Simulation summary

[rev-vdW-DF2] Ge3S2Se6Sn (Pm, #6): unit cell volume = 280.8 Å³, number of formula units Z = 1